DFT results

* Zn2SnGe2O8 (space group C2/m): DFT-LDA (remark: doubtful: it includes the strain energy of another functional's geometry) mixing enthalpy with respect to C2/m Zn$_{2}$Ge$_{3}$O$_{8}$ and C2/m Zn$_{2}$Sn$_{3}$O$_{8}$ 21.00 meV per atom